First-principles data

We ran PET-OMAD-S (machine-learned potential) on Lu substituting for Y in YB4 [P4/mbm] (1 in 8) and found that its ΔE_sub is 1.03 eV.
When Ag3TeSe3Br [R3m] is calculated with r²SCAN+rVV10 shifted to the HSE06 gap, the static index of refraction (electronic only) is 2.69, the electronic contribution to the dielectric constant is 7.21, the refractive index at 589 nm is 3.30, the long-wavelength birefringence is 0.218, the Δn at 589 nm is 0.522 and the E_onset (direct absorption, α = 1/μm) is 1.98 eV.
We ran HSE06 on PbAl4O8 [C2/m] and found that its calculated band gap Eg is 3.78 eV.
We ran HSE06 on Bi2CuSe3Cl [P21/m] and found that its calculated minimum direct band gap is 0.80 eV.